DFT results

V2S3 [R-3c] / GGA-PBEsol / conventional cell volume (hexagonal axes): 448.5 Å³ / number of formula units Z: 6
CGe3 [P-4m2] / GFN1-xTB (tight binding) / conventional cell volume: 73.11 Å³ / number of formula units Z: 1
IrCu2Ag [P-6m2] / r²SCAN / conventional cell volume: 55.12 Å³ / number of atoms in the cell: 4 / volume per atom: 13.78 Å³
VBiO3 [Pm-3m] / r²SCAN (remark: not the ground state) / conventional cell volume (5 atoms): 58.66 Å³
AlTaNbW5 [Pm] / GGA-PBEsol / conventional cell volume (Z = 1): 128.0 Å³
h-BN / LDA / conventional cell volume: 35.02 Å³ / number of formula units Z: 2
In6GaAsP2Sb4 [Cm] / PET-MAD-S 1.6+D3(BJ) (machine-learned potential) / conventional cell volume (28 atoms): 830.8 Å³
PtTiCuAl [P42/mmc] / HISS (remark: doubtful) / conventional cell volume (Z = 2): 113.2 Å³